Calculated properties

K3Ir2H9 in P63/mmc / r²SCAN / shortest Ir–H distance 1.61 angstrom / shortest K–H distance 2.81 angstrom
HfSiO4 (hafnium silicate) in I41/amd, complex of a F atom occupying an O lattice site and a P atom occupying a Si lattice site (F_O–P_Si) / PBE0 (remark: some electrons of F_O–P_Si(-6) may be the host's own; F_O–P_Si(-6) may not be converged; the host may rearrange around F_O–P_Si(-6); the host may rearrange around F_O(-1); some electrons of P_Si(-5) may be the host's own; P_Si(-5) may not be converged) / binding energy (> 0 is attractive) for (F_O–P_Si)^{6-} formed from F_O^{-} + P_Si^{5-} 1.41 eV
Pu in P21/m / PBEsol+SOC (remark: doubtful) / net spin moment 0.06 μB per atom
Cr5Rh6Cu in Immm / r²SCAN / plasma frequency ωp 3.25 eV / square root of the mean-square Fermi velocity 2.50 ×10⁵ m/s / interconnect figure of merit ρλ 13.1 ×10⁻¹⁶ Ω m² / ωp,min 2.95 eV / ωp,max 3.46 eV / ρλ product along the best axis 11.8 ×10⁻¹⁶ Ω m²
skutterudite IrAs3 (110) on top of orthorhombic SnS (100) / r2SCAN+rVV10 with HSE06 band edges / ΔEv (IrAs3 relative to SnS) 1.06 eV
WRu8 in I4/mmm / LDA (remark: doubtful: it includes the strain energy of another functional's geometry) / formation energy 0.10 eV/atom
ThCr2Si2-type BaPd2As2 in I4/mmm / r²SCAN / volumetric mass density 7.80 g/cc / signed distance to the hull of all other phases (positive above) 25 meV per atom / E_coh 4.02 eV/atom / DOS(EF) 0.43 per eV per atom
TaAgAl2 in P4/mmm / r²SCAN / density of electronic states at εF 0.25 per eV per atom
SrPt2GeSb in P21/m / r²SCAN / bulk resistivity times mean free path along the axis where the product is largest 34.0 ×10⁻¹⁶ Ω m²
NdCo3Ga2 in P6/mmm / r²SCAN / average Bader charge of Nd 1.44 e / average Bader charge of Co -0.37 e / average Bader charge of Ga -0.16 e
MgCd2ZnSe4 in I-4 / DD-RSH-CAM with spin-orbit coupling / calculated band gap 2.72 eV
AuCrSnS3 in Cmcm / r2SCAN and PBEsol+U / highest polar LO phonon frequency 367 1/cm
Al2TaSbO8 in Imm2 / r2SCAN+rVV10 / volumetric mass density 6.57 g/cc / signed distance to the hull of all other phases (positive above) 23 meV per atom / E_coh 6.25 eV/atom
C10H10N2O8S2Zn in P-1 / r2SCAN+rVV10 / C11 25.1 GPa / C12 18.8 GPa / C13 11.5 GPa / C22 75.2 GPa / C23 16.7 GPa / C33 36.8 GPa
Sr7CdSn8F48 in Fm-3m / r2SCAN0 / formation energy -3.31 eV/atom
Ca2AgIn in Pmma / r²SCAN / optical dielectric constant (real part, 633 nm) -6.5 / ε2 at 633 nm 7.6
Ni0.625Co0.375O in Fm-3m, random alloy / r2SCAN+U / formation energy -1.23 eV/atom
PtSeS in R-3m / r2SCAN+rVV10 / pressure derivative of the band gap -229 meV/GPa / calculated band gap volume deformation potential 6.90 eV / calculated volume deformation potential of the minimum direct band gap 2.51 eV / hydrostatic bulk modulus 30.1 GPa
Ge3SSeTe in Cm / r²SCAN (remark: doubtful: it relaxed to a cell whose proportions differ from the given one's by over 8%) / average volume per atom 24.5 Å³ per atom
Bi3S3O2 in I4/mmm, +1.5% uniaxial strain parallel to [100] / PET-OMAD-S+D3(BJ) (machine-learned potential) / lowest q = 0 optical phonon frequency ν_opt (minus sign if imaginary) 10.30 1/cm
CuCoHfS4 in Imma / r²SCAN / C11 177 GPa / C12 56.1 GPa / C13 71.9 GPa / C22 173 GPa / C23 79.4 GPa / C33 142 GPa
TaCrB in Pnma / r²SCAN / magnitude of CQ(Cr) 11.5 MHz / Cr NQR frequency ν_NQR (highest line) 5.93 MHz / principal EFG component Vzz at the B site -0.16 ×10²¹ V/m² / quadrupole asymmetry parameter for boron 0.39 / magnitude of CQ(B) 0.157 MHz / B NQR frequency ν_NQR (highest line) 0.080 MHz
HfZrTi6Mn4 in I4/mmm / HSE06 / Debye temperature from elastic constants 410.9 K
C10H22O4SeSn2 in P-1 / r2SCAN+rVV10 / number of 5s electrons per tin atom in filled states 1.0 / occupied Sn 5s band center relative to the valence band maximum -6.65 eV / number of 5p electrons per tin atom in filled states 1.5 / occupied Sn 5p band center relative to the valence band maximum -3.22 eV / number of 1s electrons per hydrogen atom in filled states 0.7 / occupied H 1s band center relative to the valence band maximum -5.17 eV